First-principles data

(110) tetragonal BCr2 surface, Cr-terminated, with 2 B beneath and, on the other side, terminated by 2 Cr, with Cr beneath / r2SCAN / average surface energy of the two slab faces 4.12 J/m^2 / azimuthally averaged mean surface stress (tensile > 0) 2.9 N/m
Co5Ir3Nb4 (P2/m) / PET-OMat-S (machine-learned potential) (remark: doubtful: the cell and its end members may not have kept one structure) / formation energy referenced to the Fd-3m phases of NbCo2 and NbIr2 -68.78 meV/atom
(11-20) Mg2SeTe surface (P3m1), film thickness 11.0 Å / HISS / valence band maximum below the vacuum level 6.65 eV
CsErZnSe3 (Cmcm), Er vacancy, in the growth that favours it most / r2SCAN+rVV10 with HSE06 band edges (remark: further charges may be stable) / defect formation energy ΔHD,q (q = +3, EF = EV) 2.18 eV / defect formation energy ΔHD,q (q = +2, EF = EV) 1.82 eV / defect formation energy ΔHD,q (q = +1, EF = EV) 1.67 eV / defect formation energy ΔHD,q (q = 0, EF = EV) 2.41 eV / defect formation energy ΔHD,q (q = -1, EF = EV) 3.11 eV / defect formation energy ΔHD,q (q = -2, EF = EV) 4.12 eV
Cu3Nb (I4/mmm) / PET-OMat-S (machine-learned potential) / heat of formation 0.10 eV atom⁻¹
PdPt14Ti (P4/mmm) / r2SCAN / avg. Bader charge (Ti) 1.71 e / avg. Bader charge (Pd) 0.18 e / avg. Bader charge (Pt) -0.14 e
FeNb2RuSb2 (Pm) / r2SCAN / electron effective mass m* 0.34 m_e
orthorhombic SiAs2 (Pbam), neutral As vacancy, site 4h at 0.1 0.61 0.5, As-rich / r2SCAN+rVV10 / unrelaxed defect formation energy 3.02 eV
C14H10Cl2N2 (P21/c) / r2SCAN+rVV10 / calculated bandgap 2.39 eV
H2O7P2Yb (C2/c) / r2SCAN / plasma frequency ωp 0.49 eV / rms band velocity at the Fermi level 1.44 ×10⁵ m/s / interconnect figure of merit ρλ 611 ×10⁻¹⁶ Ω m² / smallest intraband plasma frequency 0.49 eV / highest plasma frequency ωp in any direction 0.50 eV / resistivity scaling figure of merit ρλ for the best axis 598 ×10⁻¹⁶ Ω m²
Pd2OF2 (I41/amd), holes / r2SCAN + spin-orbit coupling (remark: The undoped crystal's own electrons and holes change the coefficient by 10 μV/K or more up to 10¹⁹ per cm³ at 900 K, and the second set's often at heavier doping and lower temperature too. Those values, of which some even have their sign reversed, hang on the gap, and on giving electrons and holes the same relaxation time. r2SCAN usually makes a gap too narrow. HSE06 gives these bands a gap of 2.87 eV; The holes are so heavy that they may hop rather than move in bands, which the calculation assumes) / absolute Seebeck coefficient S(T = 300 K) at doping level N = 1e+18 cm⁻³ 814 uV/K / absolute Seebeck coefficient S(T = 300 K) at doping level N = 1e+19 cm⁻³ 615 uV/K / absolute Seebeck coefficient S(T = 300 K) at doping level N = 1e+20 cm⁻³ 418 uV/K / absolute Seebeck coefficient S(T = 300 K) at doping level N = 1e+21 cm⁻³ 228 uV/K
Sc5Au4Al (P4/mmm) / r2SCAN / elastic modulus c11 141 GPa / elastic modulus c12 86.5 GPa / elastic modulus c13 95.8 GPa / elastic modulus c33 128 GPa / elastic modulus c44 55.6 GPa / elastic modulus c66 61.0 GPa